## Sc2ZnSi2 in C2/m
r2SCAN results
volume of the conventional unit cell: 342.8 Å³
number of atoms in the cell: 20
volume per atom: 17.14 Å³